Simulation summary

Compound & Space group & Functional & Remark & Result \\
\hline
orthorhombic Ca1 Co2 Mn2 Zr1 & Imm2 & SevenNet-l3i5 (machine-learned potential) & - & unit cell volume (12 atoms) 177.7 Å³; volume per atom 14.81 Å³ \\
NiAs-type chromium antimonide & P6_3/mmc & DFT-PBE & - & unit-cell volume 81.12 Å³; number of atoms in the cell 4 \\
B2 CoFe & - & MACE-MPA-0 (machine-learned potential) & - & unit cell volume (2 atoms) 23.32 Å³ \\
body-centered tetragonal zinc oxide & - & PET-MAD-S 1.6 (machine-learned potential) & - & cell volume (Z = 4) 98.45 Å³ \\
B8 barium oxide & - & SG4 & - & cell volume V 79.43 Å³; number of atoms in the cell 4 \\
triclinic C16H14F2N2O2 & P-1 & r2SCAN+rVV10 & - & unit cell volume 662.4 Å³; number of atoms in the cell 72 \\
monoclinic As1 K1 Pt1 & P2_1/c & DFT-r2SCAN & - & unit cell volume 312.0 Å³; number of formula units Z 4; volume per atom 26.00 Å³ \\
simple cubic antimony & - & PBE+D3(BJ) & - & volume of the unit cell 28.58 Å³; number of atoms in the cell 1 \\
CdHg2ZnTe4 & I-4 & SG4 & - & conventional cell volume 522.0 Å³; number of formula units Z 2; volume per atom 32.63 Å³ \\
face-centered cubic tantalum & - & DFT (LDA) & - & unit cell volume (4 atoms) 71.07 Å³ \\
hexagonal Sc1 Zn2 & P-62m & SevenNet-0 (machine-learned potential) & doubtful: it relaxed to a cell whose proportions differ from the given one's by over 8% & unit cell volume 156.7 Å³; number of atoms in the cell 9 \\
AgZnGaS3 & Cm & DFT-r2SCAN & - & unit cell volume (Z = 2) 250.4 Å³; volume per atom 20.87 Å³ \\
orthorhombic Ga2 Rh3 Ti1 & Cmmm & DFT-PBEsol & - & unit cell volume 164.9 Å³; number of formula units Z 2 \\
GaAl2BAs4 & P3m1 & DFT-PBEsol & - & volume of the conventional unit cell (8 atoms) 163.6 Å³; volume per atom 20.45 Å³ \\
trigonal Al1 N4 Ti3 & P3m1 & DFT-r2SCAN & - & volume of the unit cell (Z = 1) 93.53 Å³; volume per atom 11.69 Å³ \\
LaCuSeTe & R-3m & DFT-r2SCAN & - & unit cell volume (hexagonal axes, Z = 6) 659.9 Å³ \\
Ru3OsGa4Al4 & C2 & DFT-r2SCAN & - & unit-cell volume 332.4 Å³; number of formula units Z 2 \\
tetragonal copper aluminate (CuAl2O4) & I4_1/amd & r2SCAN+U & - & volume of the conventional unit cell (28 atoms) 261.5 Å³ \\
Cd8Zn2SeS7Te2 & C2 & DFT-PBEsol & - & unit-cell volume 1024 Å³; number of formula units Z 2 \\
orthorhombic aluminum sulfide (Al2S3) & Imm2 & SOGGA & - & conventional cell volume (10 atoms) 209.6 Å³ \\
hexagonal Ac1 Ni5 & P6/mmm & DFT-r2SCAN & - & unit cell volume (6 atoms) 87.36 Å³ \\
tetragonal Cu1 Ni15 Sb4 & P4/mmm & DFT-r2SCAN & - & unit-cell volume (Z = 1) 244.0 Å³ \\
Ir8AgAu & P2/m & DFT-HSE06 & - & cell volume (10 atoms) 145.6 Å³ \\
Tl2Y2S3O & Pm & DFT-PBEsol & - & unit cell volume 188.9 Å³; number of formula units Z 1 \\
tetragonal F4 K1 La1 & P4/mmm & DFT-HSE06 & - & cell volume V (6 atoms) 103.9 Å³ \\
hexagonal lithium peroxide (LiO) & P-6m2 & PET-OMAD-S (machine-learned potential) & - & unit cell volume 32.95 Å³; number of atoms in the cell 4 \\
trigonal Ba3 O9 Sc1 Te2 & P-3m1 & DFT-r2SCAN & - & conventional cell volume (Z = 1) 224.1 Å³ \\
rhombohedral Ba1 Cu1 Sn2 & R-3m & DFT-PBEsol & - & unit-cell volume (hexagonal axes, Z = 3) 324.6 Å³ \\
guanajuatite (bismuth selenide) & - & PET-OMat-S (machine-learned potential) & - & unit cell volume (20 atoms) 606.0 Å³; volume per atom 30.30 Å³ \\
tetragonal Ag2 Cl4 Mn1 & I-4 & DFT-PBEsol & - & unit-cell volume (Z = 2) 354.6 Å³ \\
Sc2ZrIn & I-4m2 & DFT-r2SCAN & - & cell volume V (Z = 2) 183.4 Å³; volume per atom 22.92 Å³ \\
α-PbO2-type magnesium hydride & - & r2SCAN+rVV10 & - & cell volume 117.8 Å³; number of formula units Z 4; volume per atom 9.820 Å³ \\